Calculated properties

## HfTiIr4Ga2 (Cmmm)
PBEsol+DMFT results
electronic heat capacity coefficient: 4.464 mJ/(mol K²)

## MnOsCo6Ga4 (I4/mmm)
PBEsol+DMFT results
electronic heat capacity coefficient: 67.16 mJ/(mol K²)

## LuFeSi (Pnma)
PBEsol+DMFT results
electronic heat capacity coefficient: 12.672 mJ/(mol K²)

## Ti6Al2C (Fm-3m)
PBEsol+DMFT results
electronic heat capacity coefficient: 68.679 mJ/(mol K²)

## MoP2 (Cmc2_1)
PBEsol+DMFT results
electronic heat capacity coefficient: 1.419 mJ/(mol K²)

## Rh2NiAl4 (R-3m), (0001) slab, film 6.7 angstroms in thickness
PBEsol+DMFT results
electronic heat capacity coefficient: 8.526 mJ/(mol K²)

## MgNi4P2 (R-3m), (10-11) slab, film 9.7 angstroms in thickness
PBEsol+DMFT results
electronic heat capacity coefficient: 14.441 mJ/(mol K²)

## Hf2Co6B (Fm-3m), biaxial ε∥ = +1.5%, (001) plane
PBEsol+DMFT results
electronic heat capacity coefficient: 34.200 mJ/(mol K²)

## Zr2VAl3 (R-3m), +1.2% axial strain in the [0001] direction
PBEsol+DMFT results
electronic heat capacity coefficient: 26.340 mJ/(mol K²)

## Ni2AgS4 (P2/m), biaxial ε∥ = -2.4%, (001) plane
PBEsol+DMFT results
electronic heat capacity coefficient: 5.054 mJ/(mol K²)

## HfFeRhAl (F-43m), (110) slab, film 8.6 angstroms in thickness
PBEsol+DMFT results
electronic heat capacity coefficient: 10.928 mJ/(mol K²)

## Pt5Ni4 (C2/m)
PBEsol+DMFT results
electronic heat capacity coefficient: 64.188 mJ/(mol K²)

## HfMoS3Te (P3m1)
PBEsol+DMFT results
electronic heat capacity coefficient: 7.236 mJ/(mol K²)

## TiAl4 (I4/m)
PBEsol+DMFT results
electronic heat capacity coefficient: 9.555 mJ/(mol K²)

## LaYCoIn (Cmc2_1)
PBEsol+DMFT results
electronic heat capacity coefficient: 7.204 mJ/(mol K²)

## Ir2Co3 (I4/mmm), (110) surface, 5.6 Å film
PBEsol+DMFT results
electronic heat capacity coefficient: 82.70 mJ/(mol K²)

## Nb3W6Ta2Mo (Immm)
PBEsol+DMFT results
electronic heat capacity coefficient: 14.32 mJ/(mol K²)

## RuIr3 (Fmmm)
PBEsol+DMFT results
electronic heat capacity coefficient: 9.456 mJ/(mol K²)

## TaRuCoGa (P-43m)
PBEsol+DMFT results
electronic heat capacity coefficient: 11.576 mJ/(mol K²)

## CoNi2Zn (P4/mmm)
PBEsol+DMFT results
electronic heat capacity coefficient: 71.80 mJ/(mol K²)

## Ni5AuIn2 (I4/mmm)
PBEsol+DMFT results
electronic heat capacity coefficient: 32.016 mJ/(mol K²)

## Fe4CoNi3B4 (Amm2)
PBEsol+DMFT results
electronic heat capacity coefficient: 155.4 mJ/(mol K²)

## L12 TiPt3, +2% axial strain in the [111] direction
PBEsol+DMFT results
electronic heat capacity coefficient: 3.172 mJ/(mol K²)

## ScZrNi2 (Cmmm)
PBEsol+DMFT results
electronic heat capacity coefficient: 10.500 mJ/(mol K²)

## Ti4FeAl5 (P4/mmm)
PBEsol+DMFT results
electronic heat capacity coefficient: 26.91 mJ/(mol K²)

## TiAu2Al (P4/mmm), (110) slab, film 4.3 angstroms in thickness
PBEsol+DMFT results
electronic heat capacity coefficient: 26.840 mJ/(mol K²)

## Al5RhPt2 (P3m1)
PBEsol+DMFT results
electronic heat capacity coefficient: 8.496 mJ/(mol K²)

## Ti3N2O (C2/m)
PBEsol+DMFT results
electronic heat capacity coefficient: 8.826 mJ/(mol K²)

## ZrFeSb (P6_3mc)
PBEsol+DMFT results
electronic heat capacity coefficient: 21.213 mJ/(mol K²)

## Ru2AgAu3O10 (Pmm2)
PBEsol+DMFT results
electronic heat capacity coefficient: 3.49 mJ/(mol K²)

## PtNi5Sn2 (I4/mmm)
PBEsol+DMFT results
electronic heat capacity coefficient: 12.520 mJ/(mol K²)

## Zr2Nb (I4/mmm)
PBEsol+DMFT results
electronic heat capacity coefficient: 12.579 mJ/(mol K²)